CoNi5Ga (Cm) | r²SCAN | unit cell volume: 152.5 Å³ | number of formula units Z: 2 | volume per atom: 10.89 Å³
ZrTiTe4 (P2/m) | r2SCAN+D3(BJ) | unit cell volume: 173.0 Å³ | number of atoms in the cell: 6 | volume per atom: 28.83 Å³
VPt (P4/mmm) | r²SCAN | unit cell volume: 28.00 Å³ | number of formula units Z: 1 | volume per atom: 14.00 Å³
InSnCu4 (F-43m) | r²SCAN | unit cell volume: 360.4 Å³ | number of formula units Z: 4 | volume per atom: 15.02 Å³
wurtzite GaN (P63mc) | r2SCAN+rVV10 | unit cell volume: 45.46 Å³ | number of formula units Z: 2
Ca₂Ge₂O₆(O₂) (P1̄) | r²SCAN | unit cell volume: 999.4 Å³ | number of formula units Z: 6
ZnAg₃ (Pm3̄m) | HSE | unit cell volume (4 atoms): 67.76 Å³
CsLi₂TeBr (I4mm) | r2SCAN-L | unit cell volume: 306.0 Å³ | number of atoms in the cell: 10 | volume per atom: 30.60 Å³
Na₃InP₂ (Ibam) | r²SCAN | unit cell volume (24 atoms): 592.4 Å³ | volume per atom: 24.68 Å³
Hf₃Fe (P4/mmm) | DFT-LDA | unit cell volume (4 atoms): 69.46 Å³
BiMnO3 (C2/c) | LAK | unit cell volume: 516.0 Å³ | number of atoms in the cell: 40
Cu₁₀SnGe (C2/m) | r2SCAN+SOC | unit cell volume: 302.6 Å³ | number of formula units Z: 2 | volume per atom: 12.61 Å³
BeZnSe₂ (P1) | HSE | unit cell volume (Z = 2): 159.0 Å³
Sn₃Si₆C (Cm) | PET-MAD-S 1.6 (machine-learned potential) | unit cell volume (Z = 2): 437.2 Å³
MnNpF6 (Fm-3m) | r2SCAN+U | unit cell volume: 625.3 Å³ | number of formula units Z: 4 | volume per atom: 19.54 Å³
MgSnTe (F4̄3m) | GGA-PBEsol | unit cell volume (Z = 4): 377.2 Å³